{"formula": "Sr7CaN4", "sg": "R3m", "xc": "r²SCAN+SOC", "average volume per atom [Å3/atom]": 29.0}
{"formula": "TiO2 glass", "case": "S-on-O substitution, average over sites", "xc": "HSE06", "remark": "this method missed its lab check; a learned potential made the glass", "Et − EV, vertical transition +1 → +2 [eV]": 1.27, "vertical (Franck–Condon) +1 → +2 transition level below the CBM [eV]": 2.96, "Et − EV, vertical transition +1 → 0 [eV]": 3.08, "vertical (Franck–Condon) +1 → 0 transition level below the CBM [eV]": 1.16, "Et − EV, vertical transition 0 → +1 [eV]": 0.85, "vertical (Franck–Condon) 0 → +1 transition level below the CBM [eV]": 3.39}